Within r2SCAN meta-GGA, SrSc4TiRu4 [P4/nmm] is found to have a density of 5.44 g/cm^3, a cohesive energy of 5.29 eV/atom and a density of states at the Fermi energy of 0.49 per eV per atom.

Within DFT (PBEsol), TiRe4OsN2 [P3m1] is found to have a density of 17.58 g/cm^3 and a density of states at the Fermi energy of 0.48 per eV per atom.